Calculated properties

Sr₁₆Sn₇PoO₃₂ (P2/m) by r2SCANh => total spin moment 0.00 μB per formula unit